Simulation summary

PBE run on Hg3SSeTe in P3m1 (remark: doubtful) finished: cell volume (6 atoms) = 188.9 Å³
r2SCAN+U+rVV10 run on Ni5CoBr12 in C2/m finished: unit cell volume (Z = 2) = 858.6 Å³
PET-OMat-S (machine-learned potential) run on FeCu3Ni3 in I4mm finished: unit cell volume (Z = 2) = 158.2 Å³, volume per atom = 11.30 Å³
TM run on zinc-blende aluminum phosphide finished: conventional cell volume (8 atoms) = 162.0 Å³
r2SCAN+rVV10 run on Ba2Ca in P-3m1 finished: volume of the unit cell (Z = 1) = 167.6 Å³
PBE run on V2CoB6 in P6/mmm finished: cell volume V (9 atoms) = 69.84 Å³, volume per atom = 7.760 Å³
GFN1-xTB (tight binding) run on germanium carbide (GeC) in P6_3/mmc (remark: doubtful: it relaxed to a cell whose proportions differ from the given one's by over 8%) finished: unit-cell volume (4 atoms) = 82.61 Å³
BEEF-vdW run on FeCoSn4 in I422 (remark: doubtful) finished: cell volume V = 232.9 Å³, number of atoms in the cell = 12
PET-MAD-S 1.6 (machine-learned potential) run on D022 MoAl3 finished: cell volume (Z = 2) = 118.2 Å³
r²SCAN run on ScNi2As2 in P4/nmm finished: cell volume V = 150.1 Å³, number of formula units Z = 2
r²SCAN run on Mn3Pd4Ga in I4/mmm finished: unit cell volume = 235.4 Å³, number of atoms in the cell = 16, volume per atom = 14.71 Å³
r²SCAN run on SnGe4Si7 in P3m1 finished: volume of the unit cell (Z = 1) = 264.1 Å³
r²SCAN run on Ti4N in Cmmm finished: unit cell volume = 145.8 Å³, number of formula units Z = 2
HSE06 run on HfIr in P4/mmm finished: unit-cell volume (Z = 1) = 34.55 Å³
r²SCAN run on cubic spinel zinc indate finished: cell volume (56 atoms) = 711.0 Å³, volume per atom = 12.70 Å³
PBEsol run on Pt3Pb3STe5 in Cm finished: unit cell volume = 665.8 Å³, number of formula units Z = 2, volume per atom = 27.74 Å³
PBEsol run on K3AsP2 in C2/c finished: unit cell volume (Z = 4) = 771.3 Å³, volume per atom = 32.14 Å³
TM run on ScZrTi2Sb2 in I4mm finished: conventional cell volume (12 atoms) = 243.7 Å³
Stillinger-Weber (force field) run on ZnHg3S2Te2 in P3m1 finished: conventional cell volume = 222.0 Å³, number of atoms in the cell = 8
r²SCAN run on niobium oxyphosphate (NbPO5) in P4/nmm finished: volume of the unit cell (Z = 2) = 170.0 Å³
SevenNet-l3i5 (machine-learned potential) run on calcium peroxide (CaO2) in Cmcm finished: unit-cell volume = 173.6 Å³, number of atoms in the cell = 12
r²SCAN run on Ba2CuReO6 in R3m finished: volume of the conventional unit cell (hexagonal axes) = 411.3 Å³, number of formula units Z = 3
r²SCAN run on hexagonal perovskite rubidium cobalt trichloride in P6_3/mmc finished: cell volume (10 atoms) = 254.4 Å³, volume per atom = 25.44 Å³
r²SCAN run on Ca3Au7Si2 in P2/m finished: unit cell volume = 254.0 Å³, number of formula units Z = 1
PBEsol run on Y4Rh2Co2BC in I4/mmm finished: cell volume V (Z = 2) = 344.9 Å³
PBEsol run on Zr5CrSb2 in I4/mcm finished: cell volume V = 662.4 Å³, number of atoms in the cell = 32, volume per atom = 20.70 Å³
PBEsol run on MgCuAs in I4_1md finished: unit cell volume (12 atoms) = 210.9 Å³
r2SCAN+U run on NiSbO4 in P2/c finished: unit cell volume (12 atoms) = 124.1 Å³
PBEsol run on VCo3 in I4/mmm finished: unit cell volume = 85.54 Å³, number of atoms in the cell = 8, volume per atom = 10.69 Å³
r2SCAN+rVV10 run on Hf4ZrSe8Te2 in P3m1 finished: conventional cell volume (15 atoms) = 395.6 Å³
HSE06 run on Sr2Fe2O5 in Cmmm finished: unit-cell volume = 232.9 Å³, number of formula units Z = 2
MACE-MPA-0 (machine-learned potential) run on MgCd2Zn3O6 in P31m finished: unit cell volume = 165.6 Å³, number of formula units Z = 1, volume per atom = 13.80 Å³